Compound; Symmetry; Case; Theory; Percentage ratio of third-order to harmonic forces under classical thermal sampling; Percent 4-phonon contribution to τ⁻¹ of heat-carrying phonons; Coherence contribution to lattice thermal conductivity in percent
Ba4Sn3O10; I4/mmm; at 600 K; r²SCAN; 22; 15; 19
ZrNF; P2_1/c; at 600 K; r²SCAN; 17; 12; 18
EuSnTeO6; P312; at 300 K; r²SCAN; 17; 5; 3
YAl2N3; Cmc21; at 600 K; r²SCAN; 19; 9; 5
lautite (CuAsS); Pnma; at 300 K; r²SCAN; 21; 11; 1
CaYAgSe3; P2_1/m; at 300 K; r2SCAN+rVV10; 21; 12; 16
CuCr3(PO4)4; Pm; at 600 K; r2SCAN+U; 19; 9; 9
TiSn2O6; P42/mnm; at 300 K; r²SCAN; 14; 4; 3